Computed values

Crystal  Space group  Functional  Remark  Result
SnCoCe₃  Pm3̄m  mBEEF  doubtful  unit cell volume (5 atoms) 133.0 Å³
(H3O)4RhHfF12  P-1  r²SCAN+rVV10  -  unit cell volume (30 atoms) 290.4 Å³; volume per atom 9.680 Å³
ordered BaAs₂.₂₅P₀.₇₅  P1  DFT-PBEsol  -  unit cell volume (16 atoms) 427.8 Å³
Ti4O7  P1  r²SCAN+U  -  unit cell volume 236.5 Å³; number of formula units Z 2
Sc₃Y₂Sb₂  C2/m  r²SCAN+rVV10  -  unit cell volume (14 atoms) 364.0 Å³
Nb₅TiC₂As₂  Amm2  PET-MAD-S 1.6 (machine-learned potential)  -  unit cell volume (20 atoms) 291.7 Å³; volume per atom 14.59 Å³
ZnMg₂O₃  P3̄m1  DFT-PBE  -  unit cell volume 59.21 Å³; number of formula units Z 1; volume per atom 9.868 Å³
BeSO4  I-4  PET-MAD-S 1.6 (machine-learned potential)  -  unit cell volume (12 atoms) 139.8 Å³; volume per atom 11.65 Å³
V₂HfS₆  P3̄1m  r²SCAN+D3(BJ)  -  unit cell volume (Z = 1) 171.3 Å³
Au₃Ga₂Ba  P3̄m1  DFT (LDA)  -  unit cell volume (6 atoms) 126.5 Å³; volume per atom 21.09 Å³
Mg₄Bi₂O₉  P3̄c1  hybrid DFT (HSE06)  -  unit cell volume 342.3 Å³; number of atoms in the cell 30
ZrPbTe  P4/nmm  PET-OMAD-S (machine-learned potential)  -  unit cell volume (6 atoms) 150.0 Å³
BiV₂LaO₆  R32  DFT-PBEsol  -  unit cell volume (hexagonal axes) 349.5 Å³; number of formula units Z 3
AlTi4N3  P63/mmc  hybrid DFT (HSE06)  -  unit cell volume (16 atoms) 177.1 Å³
h-FeYO₃  P6₃cm  r²SCAN+U  -  unit cell volume (Z = 6) 375.6 Å³
In₃Li₂Ge₃  P3̄m1  DFT-PBEsol  -  unit cell volume 363.5 Å³; number of formula units Z 2; volume per atom 22.72 Å³
NbNi  P4/mmm  MS2  -  unit cell volume (Z = 1) 27.64 Å³; volume per atom 13.82 Å³
RuVSr₃O₇  I4mm  PBE+U  -  unit cell volume 315.8 Å³; number of atoms in the cell 24
GaCa₂SrN  P4/mmm  r²SCAN+rVV10  -  unit cell volume 122.2 Å³; number of atoms in the cell 5
Cs3Sr2F7  I4/mmm  DFT (r2SCAN)  -  unit cell volume 550.3 Å³; number of atoms in the cell 24
ordered PdIn₀.₅Ga₀.₅  P4/mmm  MACE-MPA-0 (machine-learned potential)  -  unit cell volume 65.80 Å³; number of atoms in the cell 4
Y3Pd2Zn  P-3m1  DFT (r2SCAN)  -  unit cell volume (Z = 2) 261.7 Å³
ordered Al₀.₇₅In₀.₂₅As  P4̄3m  GFN1-xTB (tight binding)  -  unit cell volume (8 atoms) 180.9 Å³; volume per atom 22.62 Å³
Y3PdNiCuIn3  P-6  DFT-PBEsol  -  unit cell volume (Z = 1) 182.4 Å³